Calculated properties

Task: estimate the r2SCAN result for Mg4Pd5Cu [P4/mmm].
Answer: ε″ (interband, 3 eV) 7.3 and ε″ (interband, 5 eV) 4.4

Task: estimate the PBEsol result for HfSnO4 (hafnium tin oxide) [Cmmm, orthorhombic] (remark: without LO-TO splitting).
Answer: maximum zone-center phonon frequency (no LO-TO splitting) 760 cm^-1

Q: What does r2SCAN+rVV10 with HSE06 band edges give for Al vacancy in wurtzite AlSb [P63mc] (in the growth that favours it most)?
A: The formation energy ΔEf with the Fermi level at the center of the bandgap is 1.84 eV.

Q: What does r2SCAN give for orthorhombic Y3Ge5?
A: The λep is 0.83, the share of the total EPC constant due to the three lowest-frequency phonon branches is 30 %, the superconducting transition temperature is 4.8 K, the anisotropic Tc is 5.4 K, the superconducting transition temperature from the McMillan formula is 5.2 K and the critical temperature Tc estimated with the Allen–Dynes equation is 5.4 K.

Task: estimate the r2SCAN result for the (11-20) surface of LuGaO3 (lutetium gallium oxide) [P63cm, hexagonal].
Answer: surface energy γ 1.03 J/m^2

Task: estimate the r2SCAN result for Pt2SnO6 (platinum tin oxide) [Pm, monoclinic].
Answer: D_calc 8.95 g/cm^3, energy relative to competing phases 56 meV/atom and atomisation energy per atom 4.50 eV atom⁻¹

Q: What does r2SCAN+SOC give for electron transport in half-Heusler DyNiSb (remark: The undoped crystal's own electrons and holes change the coefficient by 10 μV/K or more up to 10¹⁹ per cm³ at 600 K and up to 10²⁰ at 900 K, and the second set's often at heavier doping and lower temperature too. Those values, of which some even have their sign reversed, hang on the gap, and on giving electrons and holes the same relaxation time. In the DFT code and without spin-orbit coupling, HSE06 gives these bands a gap of 0.45 eV)?
A: The thermoelectric power (TEP) at 600 K with doping of 1e+18 per cubic centimetre is -29 uV/K, the thermoelectric power (TEP) at 600 K with doping of 1e+19 per cubic centimetre is -394 uV/K, the thermoelectric power (TEP) at 600 K with doping of 1e+20 per cubic centimetre is -292 uV/K and the thermoelectric power (TEP) at 600 K with doping of 1e+21 per cubic centimetre is -111 uV/K.

Q: What does r2SCAN+rVV10 give for SnSb3 (tin antimonide) [R-3m, rhombohedral]?
A: The formation energy from the elements is 0.00 eV atom⁻¹.

Q: What does r2SCAN+U+rVV10 shifted to the HSE06 gap give for Mn2SiO3(OH)2·H2O [Pca21, orthorhombic]?
A: The photon energy at which the direct absorption coefficient reaches 1 μm⁻¹ is 4.99 eV, the calculated energy difference ΔE (absorption onset minus band gap) is 0.93 eV, the photon energy at which the direct absorption coefficient reaches 10 μm⁻¹ is 6.26 eV, the optical absorption coefficient for vertical transitions at a wavelength of 589 nm is 0.00 per μm and the ideal solar cell efficiency for a 0.5 μm thick absorber with direct absorption only is 0.0 %.

Task: estimate the r2SCAN result for La5ScMg4 [P4/mmm].
Answer: partial DOS of La 5d states at EF per eV and La atom 1.29, partial DOS of La 4f states at EF per eV and La atom 0.12 and partial DOS of Sc 3d states at EF per eV and Sc atom 1.25

Task: estimate the HSE06 result for a pair made of F on the O site and a vacant O site in hafnon (HfSiO4).
Answer: metastable (0/-) CTL above the VBM 5.57 eV and metastable (0/-) CTL below the CBM 1.67 eV

Task: estimate the r2SCAN+rVV10 with HSE06 band edges result for MgTe2(100) (Pa-3) on GaN(10-10) (P63mc).
Answer: hole barrier from the film into the substrate 1.64 eV and electron barrier from the substrate into the film 0.18 eV

Task: estimate the r2SCAN result for Ti4CuC2 [Cmcm].
Answer: reflection dip wavelength λ_dip 570 nm and reflectance at the dip 41 %

Q: What does HSE06 give for intermetallic TiRu2Al5 [Pmmm, orthorhombic]?
A: The V/N is 14.2 Å^3/atom.

Task: estimate the r2SCAN+SOC result for C10H15AuClOP [P-1, triclinic].
Answer: band gap Eg including spin-orbit coupling (r2SCAN) 3.83 eV

Task: estimate the r2SCAN+rVV10 result for GeTeSe [Pmm2, orthorhombic].
Answer: N(EF) 0.28 per eV per atom

Q: What does PET-MAD-S 1.6 (machine-learned potential) give for Mg5ZnS2Te4 [P3m1, trigonal] (-1.2% biaxial strain in the (0001) plane)?
A: The V/N is 28.4 Å^3/atom.

Q: What does HSE06 give for a (101)-oriented alpha-MgH2 surface (outermost layer H, subsurface Mg, from the bulk band edges)?
A: The surface ionization potential is 6.81 eV.

Q: What does r2SCAN give for intermetallic Ta2Nb [P-3m1, trigonal]?
A: The tantalum electric field gradient (Vzz) is -1.81 ×10²¹ V/m², the Ta quadrupolar asymmetry parameter ηQ is 0.00, the magnitude of the Ta quadrupole coupling constant is 138 MHz, the highest NQR transition frequency for Ta is 29.7 MHz, the niobium electric field gradient (Vzz) is 1.12 ×10²¹ V/m² and the Nb quadrupolar asymmetry parameter ηQ is 0.00.

Task: estimate the PBEsol result for Cs2KSbF6 [Fm-3m, cubic].
Answer: V/N 21.0 Å^3/atom

Q: What does r2SCAN+rVV10 shifted to the HSE06 gap give for C10H4Cl2N2S [P-1, triclinic]?
A: The calculated energy difference ΔE (absorption onset minus band gap) is 0.00 eV, the optical absorption coefficient for vertical transitions at a wavelength of 589 nm is 0.00 per μm and the ideal solar cell efficiency for a 0.5 μm thick absorber with direct absorption only is 19.1 %.

Task: estimate the r2SCAN result for CdP2 (cadmium phosphide) [I4122, tetragonal] (at 300 K).
Answer: frequency below which phonons contribute 50% of κL 35 cm^-1 and frequency below which phonons contribute 90% of κL 110 cm^-1

Task: estimate the HSE06+SOC result for electron transport in LaInGeS4 [P21, monoclinic].
Answer: thermoelectric power (TEP) at 600 K with doping of 1e+18 per cubic centimetre -642 uV/K, thermoelectric power (TEP) at 600 K with doping of 1e+19 per cubic centimetre -444 uV/K, thermoelectric power (TEP) at 600 K with doping of 1e+20 per cubic centimetre -250 uV/K and thermoelectric power (TEP) at 600 K with doping of 1e+21 per cubic centimetre -73 uV/K

Task: estimate the r2SCAN result for HgAsP [P1].
Answer: effective mass of electrons 0.33 m₀

Q: What does r2SCAN give for a (131)-oriented Li2SiO3 surface [C2/m, monoclinic]?
A: The surface energy γ is 0.86 J/m^2.

Q: What does r2SCAN+rVV10 give for NdPdScTe3 (neodymium palladium scandium telluride) [P21/m, monoclinic]?
A: The V/N is 26.5 Å^3/atom.

Task: estimate the r2SCAN result for Zr3Al3C5 [P63/mmc].
Answer: visible transmittance T_vis at a film thickness of 10 nm 55 %, width of the photon-energy range with hyperbolic dispersion 0.73 eV and mean imaginary dielectric constant ε₂ due to interband transitions at wavelengths of 800 to 2500 nm 3.6

Task: estimate the r2SCAN result for intermetallic La3Co3Cu [Cmcm, orthorhombic].
Answer: occupation n_5d per La atom 2.4, normalized first moment of the occupied La 5d projected density of states about EF -1.96 eV, occupation n_4f per La atom 0.2, normalized first moment of the occupied La 4f projected density of states about EF -1.50 eV, occupation n_3d per Co atom 7.8 and normalized first moment of the occupied Co 3d projected density of states about EF -2.05 eV

Task: estimate the PBEsol+U result for Ho2Ru2O7 (holmium ruthenium oxide) [Fd-3m, cubic].
Answer: electronic dielectric constant 7.20, ε_ion 12.8, n 2.68, Δn 0.000, electronic zero-frequency reflectivity R(0) 0.209 and optical polarizability 20.6 Å³ per formula unit

Task: estimate the r2SCAN result for Y3Ni3In [Cmcm].
Answer: N(EF) 0.74 per eV per atom

Q: What does r2SCAN give for intermetallic TaAu [P4/nmm, tetragonal]?
A: The density of states at the Fermi energy including spin-orbit interaction is 0.73 per eV per atom.

Q: What does r2SCAN give for Sr2Pd3AgGa4 [P-4m2]?
A: The partial DOS of Sr 4d states at EF per eV and Sr atom is 0.50, the partial DOS of Pd 4d states at EF per eV and Pd atom is 0.23, the partial DOS of Ag 4d states at EF per eV and Ag atom is 0.074, the partial DOS of Ga 4s states at EF per eV and Ga atom is 0.066 and the partial DOS of Ga 4p states at EF per eV and Ga atom is 0.62.